{"formula": "Gd₂O₂Se", "sg": "P3̄m1", "xc": "DFT-HSE06", "magnetic moment [μB/formula unit]": 0.00}
{"formula": "Mn₉CrV₂O₁₆", "sg": "C2/m", "xc": "DFT-r2SCAN", "remark": "another spin order may be lower", "magnetic moment [μB/formula unit]": 12.99}